Computed values

PBEsol+DMFT at 600 K with a fixed double counting run on CoNiPd4Si3 in Amm2, double counting: fixed, bands: pbesol, kelvin: 600 finished: magnetic-ion PDOS normalized to the total DOS at the poorer DMFT gap edge (0 when the gap is absent or determined by a wide band) = 0.00 %
PBEsol+DMFT at 600 K with a fixed double counting run on orthorhombic tantalum cobalt boride (TaCo2B) in Pnma, double counting: fixed, bands: pbesol, kelvin: 600 finished: magnetic-ion PDOS normalized to the total DOS at the poorer DMFT gap edge (0 when the gap is absent or determined by a wide band) = 0.00 %
PBEsol+DMFT at 600 K with a fixed double counting run on Mn2CuAl3 in P4/mmm, double counting: fixed, bands: pbesol, kelvin: 600 finished: magnetic-ion PDOS normalized to the total DOS at the poorer DMFT gap edge (0 when the gap is absent or determined by a wide band) = 0.00 %
PBEsol+DMFT at 600 K run on tetragonal strontium vanadium nitride (SrVN2) in P4/nmm finished: magnetic-ion PDOS normalized to the total DOS at the poorer DMFT gap edge (0 when the gap is absent or determined by a wide band) = 0.00 %
PBEsol+DMFT at 600 K with a fixed double counting run on tetragonal Mn-Fe compound Mn3Fe4 in I4/mmm finished: magnetic-ion PDOS normalized to the total DOS at the poorer DMFT gap edge (0 when the gap is absent or determined by a wide band) = 0.00 %, mean persistent Mn moment (DMFT) = 3.08 μ_B
PBEsol+DMFT at 600 K with a fixed double counting run on orthorhombic C1 Cr3 Ge1 in Cmcm, double counting: fixed, bands: pbesol, kelvin: 600 finished: magnetic-ion PDOS normalized to the total DOS at the poorer DMFT gap edge (0 when the gap is absent or determined by a wide band) = 0.00 %
r²SCAN+DMFT at 600 K with a fixed double counting run on tetragonal potassium iron nitride (KFe4N4) in I4/m, double counting: fixed, bands: r2scan, kelvin: 600 finished: magnetic-ion PDOS normalized to the total DOS at the poorer DMFT gap edge (0 when the gap is absent or determined by a wide band) = 0.00 %
r²SCAN+DMFT at 600 K with U = 6 eV and a fixed double counting run on hexagonal Sc-Mo-Cr-Mn compound ScMoCrMn3 in P6_3mc, u: 6.0, double counting: fixed, bands: r2scan, kelvin: 600 finished: magnetic-ion PDOS normalized to the total DOS at the poorer DMFT gap edge (0 when the gap is absent or determined by a wide band) = 0.00 %
PBEsol+DMFT at 300 K with a fixed double counting run on orthorhombic Ti-V-Cr-Bi compound Ti5VCrBi in Pmm2, double counting: fixed, bands: pbesol, kelvin: 300 finished: magnetic-ion PDOS normalized to the total DOS at the poorer DMFT gap edge (0 when the gap is absent or determined by a wide band) = 0.00 %
PBEsol+DMFT at 600 K with a fixed double counting run on trigonal Ti-Pd-Al compound TiPd2Al3 in P-3m1, double counting: fixed, bands: pbesol, kelvin: 600 finished: magnetic-ion PDOS normalized to the total DOS at the poorer DMFT gap edge (0 when the gap is absent or determined by a wide band) = 0.00 %
PBEsol+DMFT at 600 K with a fixed double counting run on hexagonal Cr-Ru compound CrRu3 in P6_3/mmc finished: magnetic-ion PDOS normalized to the total DOS at the poorer DMFT gap edge (0 when the gap is absent or determined by a wide band) = 0.00 %
PBEsol+DMFT at 600 K run on hexagonal barium molybdenum oxide (BaMoO3) in P6_3/mmc, double counting: following, bands: pbesol, kelvin: 600 finished: magnetic-ion PDOS normalized to the total DOS at the poorer DMFT gap edge (0 when the gap is absent or determined by a wide band) = 0.00 %